r2SCAN+rVV10 run on Nd(HSeO3)(SeO3)·2H2O [P212121] finished: nearest-neighbour H–O distance = 0.97 angstrom, nearest-neighbour Se–O distance = 1.68 angstrom, nearest-neighbour Nd–O distance = 2.37 angstrom
HSE06 run on hexagonal trilithium phosphide [No. 194], oxygen incorporated on the phosphorus sublattice (O(P)) finished: transition level ε(+/0) measured from the VBM = 1.27 eV, transition level ε(+/0) measured down from the CBM = 0.04 eV
r2SCAN+rVV10 run on Na2HfCl6 (sodium hexachlorohafnate) [No. 148] finished: electron effective mass in the ab plane = 3.7 m_e, electron effective mass along the c axis = 38 m_e
r²SCAN run on Si5O4Se6 [No. 20] finished: net magnetization = 0.00 μB/atom
MACE-MPA-0+D3(BJ) (machine-learned potential) run on TiSiC2 [No. 156] finished: Hill-averaged shear modulus GH = 69.60 GPa, Young's modulus E in the Hill approximation = 185.2 GPa, elastic stiffness c11 = 303.6 GPa, elastic stiffness c12 = 141.7 GPa, elastic stiffness c13 = 141.1 GPa, elastic stiffness c33 = 211.1 GPa
r²SCAN run on fergusonite YNbO4 [C2/c] finished: electron self-trapping energy = 0.65 eV, electron polaron level below the CBM = 1.61 eV, E_CBM − E_level for an electron self-trapped on niobium = 1.61 eV
r²SCAN run on EuHfAs2 [R-3m] finished: enthalpy of formation = -1.41 eV per atom
r²SCAN run on SrSbAsO6 [No. 149] finished: specific heat cv at 298 K = 0.426 J/g·K
r2SCAN+rVV10 with HSE06 band edges run on NaCl-type strontium monosulfide, interstitial hydrogen (H(i)), growth conditions giving the lowest defect formation energy finished: defect formation energy ΔHD,q (q = +1, EF = EV) = 0.02 eV, defect formation energy ΔHD,q (q = 0, EF = EV) = 2.64 eV, defect formation energy ΔHD,q (q = -1, EF = EV) = 4.36 eV
r²SCAN run on Al3CuAs2Se2 [No. 115] finished: modulus of hydrostatic compression = 73.9 GPa
r²SCAN run on La2Rh2Ga [Cmce], (110) surface, ending in half a plane of Ga over LaRh finished: E_vac − EF = 3.04 eV
r²SCAN run on Au6Ag2Mg [No. 12] finished: reflectance at a wavelength of 450 nm = 57 %, reflectance at a wavelength of 550 nm = 76 %, reflectance at a wavelength of 633 nm = 87 %, reflectance at a wavelength of 650 nm = 88 %
r2SCAN+U run on CoGa2O5 [Pnnm] finished: calculated direct band gap = 1.05 eV
PBEsol run on AgYSr2Se4 [No. 10], P = 2 GPa finished: lowest q = 0 optical phonon frequency ν_opt (minus sign if imaginary) = 14.41 cm-1
PET-OMat-S (machine-learned potential) run on GaAuZr [No. 216] finished: Hill-averaged shear modulus GH = 47.97 GPa, Young's modulus E in the Hill approximation = 127.0 GPa, elastic stiffness c11 = 167.3 GPa, elastic stiffness c12 = 96.71 GPa, elastic stiffness c44 = 58.89 GPa, νH = 0.324
AM05 run on InAuLaCa [No. 216] finished: lowest q = 0 optical phonon frequency ν_opt (minus sign if imaginary) = 52.10 cm-1